Compound; Space group; Functional; Result
ordered HgTe0.75Se0.25; Pmn21; r2SCAN+rVV10; Fermi-level density of states g(E_F) in the presence of SOC 0.00 per eV per atom
MgPt5Al2; I4/mmm; DFT (r2SCAN); "Fermi-level density of states g(E_F) in the presence of SOC 0.29 per eV per atom; cohesive energy E_c including the spin-orbit interaction 5.21 eV/atom"
Cs2BaInBi2; Pmc21; r2SCAN+rVV10; Fermi-level density of states g(E_F) in the presence of SOC 0.21 per eV per atom
ZrRuPtIn; F-43m; DFT (r2SCAN); Fermi-level density of states g(E_F) in the presence of SOC 0.40 per eV per atom
BaIr2In5; Immm; DFT (r2SCAN); Fermi-level density of states g(E_F) in the presence of SOC 0.48 per eV per atom
Co2Sb3; R-3c; DFT (r2SCAN); Fermi-level density of states g(E_F) in the presence of SOC 0.55 per eV per atom
Sc2Pd5Sn; Pbam; DFT (r2SCAN); Fermi-level density of states g(E_F) in the presence of SOC 0.60 per eV per atom
W3Cr4; I4/mmm; DFT (r2SCAN); "Fermi-level density of states g(E_F) in the presence of SOC 0.24 per eV per atom; cohesive energy E_c including the spin-orbit interaction 5.06 eV/atom"
ScPtCu4; F-43m; DFT (r2SCAN); "Fermi-level density of states g(E_F) in the presence of SOC 0.74 per eV per atom; cohesive energy E_c including the spin-orbit interaction 4.53 eV/atom"
TlAg2InTe4; I-4; r2SCAN+rVV10; Fermi-level density of states g(E_F) in the presence of SOC 0.009 per eV per atom
Ti2Ta2C3; C2/m; DFT (r2SCAN); "Fermi-level density of states g(E_F) in the presence of SOC 0.26 per eV per atom; cohesive energy E_c including the spin-orbit interaction 7.61 eV/atom"
Ta2VW; Fm-3m; DFT (r2SCAN); "Fermi-level density of states g(E_F) in the presence of SOC 0.67 per eV per atom; cohesive energy E_c including the spin-orbit interaction 6.89 eV/atom"